HSE06 with spin–orbit coupling predicts that electrons in ZnSb2O6 (P42/mnm) has a S at carrier concentration 1e+18 cm⁻³ and T = 600 K of -411 μV K⁻¹, a S at carrier concentration 1e+19 cm⁻³ and T = 600 K of -220 μV K⁻¹ and a S at carrier concentration 1e+20 cm⁻³ and T = 600 K of -74 μV K⁻¹.
HSE06 gives the F-Zr pair (F(O)–Zr(Sc)) in cubic scandia an association energy (energy released on pairing) for (F(O)–Zr(Sc))^{+2} formed from F(O)^{+1} + Zr(Sc)^{+1} of -0.50 eV, an association energy (energy released on pairing) for (F(O)–Zr(Sc))^{+1} formed from F(O)^{+1} + Zr(Sc)^{0} of 0.02 eV, an association energy (energy released on pairing) for (F(O)–Zr(Sc))^{0} formed from F(O)^{+1} + Zr(Sc)^{-1} of 0.42 eV, an association energy (energy released on pairing) for (F(O)–Zr(Sc))^{-1} formed from F(O)^{0} + Zr(Sc)^{-1} of 0.20 eV and an association energy (energy released on pairing) for (F(O)–Zr(Sc))^{-2} formed from F(O)^{-1} + Zr(Sc)^{-1} of 0.05 eV.
EAM (force field) predicts that Pd4Cu3 (R3) has a lowest zone-centre optic mode frequency (negative when imaginary) of 110.3 1/cm.
r2SCAN predicts that W2TiZrN2 (Amm2, No. 38) has a ΔH_f of -0.72 eV atom⁻¹.
HSEsol gives cubic BaZrO3 (Pm-3m) a net spin moment of 0.00 μ_B/atom.
r2SCAN predicts that Zr3GeO8 (I-42m, No. 121) ([001]–[110] shear strain: +1.5%) has a lowest zone-centre optic mode frequency (negative when imaginary) of 133.5 1/cm, a mean high-frequency relative permittivity of 4.783 and a long-wavelength refractive index n_∞ averaged over polarisation directions of 2.187.
r2SCAN predicts that InPd5LaP2 (P4/mmm, No. 123) has a width of the energy range where the principal components of Re ε differ in sign of 0.00 eV and an avg. Im ε_inter for λ from 800 to 2500 nm of 33.
r2SCAN+U+rVV10 gives Fe(NO3)3·5H2O (P-1, No. 2) an electron effective mass for density of states calculations of 23 m₀, an effective DOS N_c (T = 300 K) of 2.8e+21 per cm³, an energy separation to the next conduction band of the same spin of 0.00 eV, an absolute energy difference between the majority- and minority-spin conduction band edges of 1.82 eV, a hole mass of 20 m₀ and a m*_DOS,h of 12 m₀.
r2SCAN predicts that NbP4O12 (C2/c, No. 15) (absolute temperature 600 K) has a volumetric heat capacity at constant volume of 2.64 MJ/(m³ K).
SOGGA gives Sr2Au4ZnGaIn2 (C222) a density of states within about 0.2 eV of the Fermi energy of 0.459 states/eV per atom.
r2SCAN+rVV10 predicts that a ZnHg2Te3(010) slab (Cc, No. 9) (outermost layer Te, subsurface HgZnTe) has a computed E_g(surface) of 0.21 eV.
r2SCAN+rVV10 predicts that ZrAg2Rb2Se3S (P1, No. 1) has a m_e* of 0.42 m₀.
r2SCAN gives WZrCaO6 (P-31c, No. 163) an O NQCC (absolute value) of 0.759 MHz and a highest zero-field quadrupole resonance frequency of the O nuclei of 0.226 MHz.
r2SCAN+U predicts that PtNiSr3O6 (R-3c, No. 167) has a rigidity modulus of 63.8 GPa, a Young's modulus E of 163 GPa, a Poisson's coefficient ν of 0.28, a D_calc of 6.84 g cm⁻³, a bulk modulus B of 121 GPa and a universal anisotropy factor A_U of 0.18.
r2SCAN+rVV10 predicts that C7H7CuNO6 (C2/c, No. 15) has an incompressibility of 37 GPa.
PBEsol+DMFT predicts that CoZnTi4N2 (Amm2, No. 38) has a highest long-lived on-site d-electron moment in the paramagnetic (PM) phase of 0.229 Bohr magnetons, a largest equal-time local magnetic moment of any d shell of 1.612 Bohr magnetons and a quasi-particle mass in units of the bare band mass of 1.280.
r2SCAN predicts that Au7Mg3 (C2/m, No. 12) has a reflectance at 450 nm of 66 %, a reflectance at 550 nm of 73 %, a reflectance at 633 nm of 78 % and a reflectance at 650 nm of 78 %.
r2SCAN with spin–orbit coupling predicts that positive charge carriers (holes) in Cu3YS3 (P-31m, No. 162) has a S at carrier concentration 1e+18 cm⁻³ and T = 300 K of 519 μV K⁻¹, a S at carrier concentration 1e+19 cm⁻³ and T = 300 K of 323 μV K⁻¹, a S at carrier concentration 1e+20 cm⁻³ and T = 300 K of 145 μV K⁻¹ and a S at carrier concentration 1e+21 cm⁻³ and T = 300 K of 71 μV K⁻¹.
r2SCAN gives Y6C2AsS3 (C2/m, No. 12) a L* value of 61, a CIELAB a* of -1, a b* coordinate in CIELAB colour space of 2 and a CIELAB chroma C* of 2.
r2SCAN predicts that CuCaSF (P4/nmm, No. 129) has a hole effective mass m_h* in the (001) plane of 1.0 m₀.
r2SCAN+DMFT at 600 K with a fixed double counting gives Zr4MnCu (P4/mcc) a magnetic-ion share of the DMFT DOS at the gap edge where that share is smaller (0 if gapless or if a wide band sets the gap) of 0.00 % and a site-averaged persistent magnetic moment μ_Mn in DMFT of 0.62 Bohr magnetons.
r2SCAN predicts that CdThTeO6 (P-31c) has a mean Bader effective charge Q_B of Cd of 1.35 e, a mean Bader effective charge Q_B of Th of 2.89 e, a mean Bader effective charge Q_B of Te of 3.45 e and a mean Bader effective charge Q_B of O of -1.28 e.
HSE06 gives Ba2CuTeO6 (C2/m) a computed E_g of 3.52 eV.
PBEsol gives Al3PdTa2 (P63/mmc, No. 194) an incompressibility of 180 GPa.